- Sr3Mn2RuO9 (No. 164): r2SCAN average spin moment per Mn atom including induced moments 3.31 Bohr magnetons, average spin moment per Ru atom including induced moments 2.64 Bohr magnetons
- orthorhombic bismuth chromite: r2SCAN average spin moment per Cr atom including induced moments 2.94 Bohr magnetons
- layered perovskite distrontium iridium tetroxide: r2SCAN average spin moment per Ir atom including induced moments 0.97 Bohr magnetons
- orthorhombic calcium manganate: r2SCAN+U average spin moment per Mn atom including induced moments 3 Bohr magnetons
- NiNb2O6 (P42/mnm): r2SCAN+U average spin moment per Ni atom including induced moments 2 Bohr magnetons
- quadruple perovskite Cu3CdFe4O12: r2SCAN average spin moment per Fe atom including induced moments 4.36 Bohr magnetons
- RuSbO4 (I41md): r2SCAN average spin moment per Ru atom including induced moments 1 Bohr magnetons
- MnCl2·2H2O (C2/m): r2SCAN+U+rVV10 average spin moment per Mn atom including induced moments 5 Bohr magnetons
- Ba2GdPaO6 (No. 225): r2SCAN average spin moment per Gd atom including induced moments 7 Bohr magnetons
- Sr2CrSbO6 (No. 12): r2SCAN+U average spin moment per Cr atom including induced moments 3 Bohr magnetons
- Ti2NiPt (No. 123): r2SCAN average spin moment per Ti atom including induced moments 0.66 Bohr magnetons
- ScCrBr6 (No. 163): r2SCAN+U+rVV10 average spin moment per Cr atom including induced moments 3 Bohr magnetons
- MnFeSiO4 (No. 62): r2SCAN+U average spin moment per Mn atom including induced moments 5 Bohr magnetons, average spin moment per Fe atom including induced moments 4 Bohr magnetons
- RbGdCdSe3 (No. 63): r2SCAN+rVV10 average spin moment per Gd atom including induced moments 7 Bohr magnetons
- Ba3NiO5 (I4/mcm): r2SCAN average spin moment per Ni atom including induced moments 3.98 Bohr magnetons
- Mn2Pd3O8 (No. 12): r2SCAN average spin moment per Mn atom including induced moments 4.9 Bohr magnetons
- Hf2Cr3Si (No. 194): r2SCAN (remark: The state that began with all its spins parallel has lost its moments, and lies 20 meV per spin above this order in r2SCAN, which is far less than parallel spins do in the model. So its spins don't follow the model, and none of these values can be relied on) average spin moment per Cr atom including induced moments 1 Bohr magnetons
- VSi2O6 (No. 15): r2SCAN+U average spin moment per V atom including induced moments 1 Bohr magnetons
- Nd2Fe2O3Se2 (I4/mmm): r2SCAN average spin moment per Fe atom including induced moments 4 Bohr magnetons
- GdCuOSe (No. 129): r2SCAN average spin moment per Gd atom including induced moments 7 Bohr magnetons
- Cs2Y7CBr18 (No. 148): r2SCAN average spin moment per C atom including induced moments 0.04 Bohr magnetons